DFT results

r2SCAN+rVV10 gives amorphous Si60La24B16 oxide (remark: a learned potential made the glass) a density of 3.38 g/cm³.